DFT results

## Hf4NbN5 in I4/mmm, no. 139
PBEsol results
unit cell volume: 224.1 Å³
number of atoms in the cell: 20

## Ag2Ni3As in R-3m, no. 166
PBEsol results
unit cell volume (hexagonal axes, Z = 3): 237.2 Å³

## MgCuPtZn3 in Amm2
SevenNet-l3i5 (machine-learned potential) results
unit cell volume (Z = 2): 191.8 Å³

## Pd8CdGa3 in P1
PBEsol results
unit cell volume (12 atoms): 177.6 Å³
volume per atom: 14.80 Å³

## Ca3Hg2Ga in P4/mmm, no. 123
MACE-MPA-0 (machine-learned potential) results
unit cell volume: 159.4 Å³
number of atoms in the cell: 6

## Si4GeC3 in P-43m, no. 215
SCAN results
unit cell volume (Z = 1): 100.8 Å³

## Sr2In2S5 in P-3m1, no. 164
r2SCAN+rVV10 results
unit cell volume: 242.0 Å³
number of formula units Z: 1
volume per atom: 26.89 Å³

## In2ZnGeN4 in I-4, no. 82
HSE06 results
unit cell volume (Z = 2): 212.3 Å³

## MnAs in Pnma, no. 62
PBE results
unit cell volume (Z = 4): 114.1 Å³
volume per atom: 14.26 Å³

## Na2SrSnBr6 in R3, no. 146
vdW-DF results
unit cell volume (hexagonal axes, Z = 3): 1065 Å³
volume per atom: 35.51 Å³

## ZrTi3N2 in Amm2, no. 38
PBEsol results
unit cell volume: 155.4 Å³
number of formula units Z: 2

## CsKOsO4 in I-4
r2SCAN results
unit cell volume (Z = 2): 359.2 Å³

## In5BN6 in Pmm2, no. 25
PBE results
unit cell volume: 170.0 Å³
number of atoms in the cell: 12

## Ge9Si in R3m, no. 160
GFN1-xTB (tight binding) results
unit cell volume (hexagonal axes): 723.9 Å³
number of formula units Z: 3
volume per atom: 24.13 Å³

## ZrTiGe in P4/nmm, no. 129
PET-OMAD-S (machine-learned potential) results
unit cell volume (Z = 2): 106.0 Å³

## IrRhO4 in Cmmm, no. 65
MACE-MPA-0 (machine-learned potential) results
unit cell volume (Z = 2): 132.4 Å³

## V3Mn3Sn2 in P-6m2, no. 187
PET-OMat-S (machine-learned potential) results
unit cell volume (Z = 1): 116.3 Å³
volume per atom: 14.53 Å³

## Ba3AlSnF5 in P63mc, no. 186
r2SCAN results
unit cell volume: 452.0 Å³
number of formula units Z: 2

## Sr2CoRu3Si4 in P-4m2, no. 115
r2SCAN results
unit cell volume (10 atoms): 178.8 Å³
volume per atom: 17.88 Å³

## Cs2PtF4BrCl in I4mm
HSE06 results
unit cell volume: 450.7 Å³
number of formula units Z: 2
volume per atom: 25.04 Å³

## Na4AgCl5 in R-3m, no. 166
PET-MAD-S 1.6 (machine-learned potential) results
unit cell volume (hexagonal axes, 30 atoms): 658.0 Å³
volume per atom: 21.93 Å³

## BaZnF4 in R-3m
SevenNet-0 (machine-learned potential) results
unit cell volume (hexagonal axes): 282.3 Å³
number of atoms in the cell: 18

## Sc3BC3 in P4/mmm
r2SCAN+rVV10 results
unit cell volume: 85.70 Å³
number of formula units Z: 1

## EuTiB3 in P21/m, no. 11
PBE+U results
unit cell volume (Z = 2): 123.1 Å³
volume per atom: 12.31 Å³